Simulation summary

We ran r²SCAN on tetragonal La2Os2O11 in I4/mmm and found that its crystal density is 5.83 g/cm3, its energy relative to competing phases is 149 meV atom⁻¹ and its cohesion energy is 5.50 eV per atom.
We ran GGA-PBE on tetragonal YCo4As3 in P4/mmm and found that its crystal density is 7.73 g/cm3, its cohesion energy is 4.61 eV per atom and its N(EF) is 0.85 per eV per atom.
We ran r2SCAN+rVV10 on RbAuF4 in I4/mcm and found that its crystal density is 5.45 g/cm3, its energy relative to competing phases is 11 meV atom⁻¹ and its cohesion energy is 3.33 eV per atom. Experiment gives it a density of 5.25 g/cm³ (KBrF4 type, powder, X-ray density).
We ran r2SCAN+rVV10 on hexagonal CsRuO3 in P-6m2 and found that its crystal density is 5.39 g/cm3, its energy relative to competing phases is 1 meV atom⁻¹ and its cohesion energy is 4.65 eV per atom.
We ran r2SCAN+rVV10 on hexagonal Cs2Pd3Bi3 in P-6m2 and found that its crystal density is 7.48 g/cm3, its energy relative to competing phases is 61 meV atom⁻¹, its cohesion energy is 3.18 eV per atom and its N(EF) is 0.49 per eV per atom.
We ran r²SCAN on triclinic Ag2CdO4 in P-1 and found that its crystal density is 6.27 g/cm3, its energy relative to competing phases is 150 meV atom⁻¹, its cohesion energy is 2.91 eV per atom and its N(EF) is 0.10 per eV per atom.
When cubic CuSb2 in Pa-3 is calculated with r²SCAN, the crystal density is 7.62 g/cm3, the energy relative to competing phases is 103 meV atom⁻¹, the cohesion energy is 2.89 eV per atom and the N(EF) is 0.42 per eV per atom.
When CrVF5 in C2/c is calculated with r2SCAN+U+rVV10, the crystal density is 3.87 g/cm3 and the energy relative to competing phases is 48 meV atom⁻¹.
We ran r²SCAN on double perovskite NaLa2TaO6 and found that its crystal density is 6.91 g/cm3, its energy relative to competing phases is -5 meV atom⁻¹ and its cohesion energy is 6.75 eV per atom.
When monoclinic CuMn(TeO3)2 in P21/c is calculated with r²SCAN, the crystal density is 6.19 g/cm3, the energy relative to competing phases is 80 meV atom⁻¹ and the cohesion energy is 4.05 eV per atom.
We ran r²SCAN on orthorhombic FeRhIr in Cmmm and found that its crystal density is 14.44 g/cm3, its cohesion energy is 5.85 eV per atom and its N(EF) is 0.846 per eV per atom.
We ran r²SCAN on ScPdP in Pnma and found that its crystal density is 6.40 g/cm3, its cohesion energy is 5.17 eV per atom and its N(EF) is 0.033 per eV per atom.
We ran r2SCAN+rVV10 on β-PtO2 in Pnnm and found that its crystal density is 11.84 g/cm3, its energy relative to competing phases is -195 meV atom⁻¹ and its cohesion energy is 4.61 eV per atom. Measurements on PtO2 (P-3m1) find a density of 10.2 g/cm³.
When orthorhombic OsAlB in Cmcm is calculated with r²SCAN, the crystal density is 11.27 g/cm3, the energy relative to competing phases is 407 meV atom⁻¹, the cohesion energy is 5.99 eV per atom and the N(EF) is 0.33 per eV per atom.
When triclinic BaV2(P2O7)2 in P-1 is calculated with r2SCAN+U, the crystal density is 3.41 g/cm3 and the energy relative to competing phases is -25 meV atom⁻¹.
When trigonal Li3La3Zn2Ge4 in P-3m1 is calculated with r²SCAN, the crystal density is 5.52 g/cm3, the energy relative to competing phases is 44 meV atom⁻¹, the cohesion energy is 3.59 eV per atom and the N(EF) is 0.60 per eV per atom.